Computed values

According to r²SCAN+rVV10 with HSE06 band edges, an Ag antisite on the Cs site in AgCsHfTe₃ (P2₁/m, monoclinic) (in the growth that favours it most) has a formation energy with Fermi level at valence band top (charge 0) of 0.81 eV.
According to r²SCAN+rVV10 with HSE06 band edges, O on Sb's site in Ba5Sb4 (Cmce) (site 8d at 0.2 0 0, in the growth that favours it most) has a formation energy with Fermi level at valence band top (charge +1) of 1.48 eV, a formation energy with Fermi level at valence band top (charge 0) of 1.82 eV and a formation energy with Fermi level at valence band top (charge -1) of 2.26 eV.
At the r²SCAN with HSE06 band edges level, Al on Ge's site in Rb3AuGe4 (Pmmn) (site 4e at 0.25 0.64 0.17, in the growth that favours it most) shows a formation energy with Fermi level at valence band top (charge -1) of 1.72 eV.
According to r²SCAN+rVV10 with HSE06 band edges, a Bi self-interstitial in orthorhombic dibismuth triselenide (Pnma, orthorhombic) (in the growth that favours it most) has a formation energy with Fermi level at valence band top (charge +3) of -1.04 eV, a formation energy with Fermi level at valence band top (charge +2) of 0.02 eV and a formation energy with Fermi level at valence band top (charge +1) of 0.90 eV.
According to r²SCAN+rVV10 with HSE06 band edges, a substitutional Li impurity at the Cd site in AsCdCsSe₃ (P2₁/c, monoclinic) (in the growth that favours it most) (remark: further charges may be stable) has a formation energy with Fermi level at valence band top (charge 0) of 0.70 eV and a formation energy with Fermi level at valence band top (charge -1) of 1.28 eV.
At the r²SCAN+rVV10 with HSE06 band edges level, a vacant Se site in In₂Se₂Te (I4₁md, tetragonal) (in the growth that favours it most) shows a formation energy with Fermi level at valence band top (charge -4) of 10.46 eV.
According to r²SCAN with HSE06 band edges, a Mg self-interstitial in alpha-anhydrous magnesium sulfate (in the growth that favours it most) (remark: further charges may be stable) has a formation energy with Fermi level at valence band top (charge +2) of -4.62 eV, a formation energy with Fermi level at valence band top (charge +1) of 0.46 eV and a formation energy with Fermi level at valence band top (charge 0) of 4.84 eV.
At the r²SCAN+rVV10 with HSE06 band edges level, an interstitial H atom in Al₃Cl₁₂Dy (P3₁12, trigonal) (in the growth that favours it most) shows a formation energy with Fermi level at valence band top (charge +1) of -0.70 eV, a formation energy with Fermi level at valence band top (charge 0) of 3.12 eV and a formation energy with Fermi level at valence band top (charge -1) of 5.12 eV.
According to r²SCAN with HSE06 band edges, Si on S's site in HP2-SiS2 (P21/c) (site 4e at 0.41 0.14 0.58, in the growth that favours it most) has a formation energy with Fermi level at valence band top (charge +2) of 0.12 eV, a formation energy with Fermi level at valence band top (charge +1) of 1.03 eV, a formation energy with Fermi level at valence band top (charge 0) of 2.32 eV, a formation energy with Fermi level at valence band top (charge -1) of 5.05 eV and a formation energy with Fermi level at valence band top (charge -2) of 9.08 eV.
At the r²SCAN with HSE06 band edges level, a Zn antisite on the Sn site in zinc hexafluorostannate (R-3, rhombohedral) (in the growth that favours it most) (remark: further charges may be stable) shows a formation energy with Fermi level at valence band top (charge -1) of 4.42 eV and a formation energy with Fermi level at valence band top (charge -2) of 8.86 eV.
At the r²SCAN+rVV10 with HSE06 band edges level, As on Se's site in TeSe2 (R-3m) (in the growth that favours it most) shows a formation energy with Fermi level at valence band top (charge +3) of 0.44 eV, a formation energy with Fermi level at valence band top (charge +2) of 0.64 eV and a formation energy with Fermi level at valence band top (charge -1) of 1.29 eV.
At the r²SCAN with HSE06 band edges level, a substitutional Mn impurity at the Pb site in sodium orthoplumbate (P-1, triclinic) (in the growth that favours it most) (remark: further charges may be stable) shows a formation energy with Fermi level at valence band top (charge +3) of -2.19 eV, a formation energy with Fermi level at valence band top (charge +2) of -2.82 eV and a formation energy with Fermi level at valence band top (charge +1) of -2.52 eV.